Calculated properties

ordered LiMg2In0.5Ga1.5AlTe5 (space group P2) / r2SCAN+rVV10 / shear modulus μ: 16 GPa / Young's modulus: 42 GPa
barium digermanate (space group Cmce) / GGA-PBEsol / shear modulus μ: 59 GPa / Young's modulus: 150 GPa
titanium iron cobalt silicide TiFeCoSi (space group Fm-3m) / r²SCAN / shear modulus μ: 133 GPa / Young's modulus: 329 GPa
Cu2CdSiSe2S2 (space group C2) / r²SCAN / shear modulus μ: 28.5 GPa / Young's modulus: 75.8 GPa / Poisson ratio: 0.33 / mass per unit volume: 4.92 g/cm^3 / bulk modulus under hydrostatic loading: 73.8 GPa / universal anisotropy: 0.83
CsCl-type ScMg / r²SCAN / shear modulus μ: 31.7 GPa / Young's modulus: 79.0 GPa / Poisson ratio: 0.25 / mass per unit volume: 2.47 g/cm^3 / bulk modulus under hydrostatic loading: 51.9 GPa / universal anisotropy: 3.6
BaTi4S8 (space group R-3m) / r²SCAN / shear modulus μ: 27.1 GPa / Young's modulus: 67.1 GPa / Poisson ratio: 0.24 / mass per unit volume: 3.10 g/cm^3 / bulk modulus under hydrostatic loading: 40.5 GPa / universal anisotropy: 2.0
cobalt(III) oxide (space group R-3c) / r2SCAN+U / shear modulus μ: 172 GPa / Young's modulus: 428 GPa / Poisson ratio: 0.24 / mass per unit volume: 6.49 g/cm^3 / bulk modulus under hydrostatic loading: 276 GPa / universal anisotropy: 0.26; vs lab value: Co2O3 (phase not stated): density 5.18 g/cm³ (288 to 298 K)
Y-Mg-Ni compound Y9Mg5Ni4 (space group P4/mmm) / r²SCAN / shear modulus μ: 23.1 GPa / Young's modulus: 60.6 GPa / Poisson ratio: 0.31 / mass per unit volume: 4.40 g/cm^3 / bulk modulus under hydrostatic loading: 53.6 GPa / universal anisotropy: 0.65
calcium magnesium tin telluride Ca2MgSn3Te6 (space group C2/m) / r2SCAN+rVV10 / shear modulus μ: 25.2 GPa / Young's modulus: 63.5 GPa / Poisson ratio: 0.26 / mass per unit volume: 5.41 g/cm^3 / bulk modulus under hydrostatic loading: 43.5 GPa / universal anisotropy: 1.4
Mo2 Ni3 O11 Te1 (space group C2/m) / r2SCAN+U / shear modulus μ: 52.7 GPa / Young's modulus: 136 GPa / Poisson ratio: 0.29 / mass per unit volume: 5.40 g/cm^3 / bulk modulus under hydrostatic loading: 103 GPa / universal anisotropy: 0.26
Y-Pd-In compound Y2Pd9In (space group P4/mmm) / r²SCAN / shear modulus μ: 50.4 GPa / Young's modulus: 135 GPa / Poisson ratio: 0.34 / mass per unit volume: 10.3 g/cm^3 / bulk modulus under hydrostatic loading: 144 GPa / universal anisotropy: 1.0
Y3Ga5O12 garnet / r²SCAN / shear modulus μ: 90 GPa / Young's modulus: 231 GPa; vs lab value: shear modulus 92 GPa (garnet, single crystal, average from measured elastic constants, Brillouin scattering), Young's modulus 235 GPa (garnet, single crystal, average from measured elastic constants, Brillouin scattering)
B4 C1 N4 (space group R-3c) / r²SCAN / shear modulus μ: 92 GPa / Young's modulus: 223 GPa
chromium manganese phosphide Cr3Mn3P2 (space group C2) / r²SCAN / shear modulus μ: 63.0 GPa / Young's modulus: 147 GPa / Poisson ratio: 0.17 / mass per unit volume: 5.98 g/cm^3 / bulk modulus under hydrostatic loading: 72.1 GPa / universal anisotropy: 0.39
La-Sc-Hf-Pt compound LaScHfPt2 (space group I-4m2) / r²SCAN / shear modulus μ: 27.5 GPa / Young's modulus: 76.3 GPa / Poisson ratio: 0.39 / mass per unit volume: 10.9 g/cm^3 / bulk modulus under hydrostatic loading: 113 GPa / universal anisotropy: 1.3
La-Ti-Au-Al compound La2TiAu3Al4 (space group P-4m2) / r²SCAN / shear modulus μ: 37.9 GPa / Young's modulus: 100 GPa / Poisson ratio: 0.32 / mass per unit volume: 8.09 g/cm^3 / bulk modulus under hydrostatic loading: 93.8 GPa / universal anisotropy: 0.17